RbHSO$_4$ (Pc) by r2SCAN → hole mass (along b) 11 m_e
MoZnAl$_2$ (I4/mmm) by r2SCAN → resistivity times mean free path 68.6 10⁻¹⁶ Ω m², resistivity times mean free path, along the best axis 66.0 10⁻¹⁶ Ω m², resistivity times mean free path, along the worst axis 74.4 10⁻¹⁶ Ω m², spin polarisation of the current, negative for the minority spin 0.00 %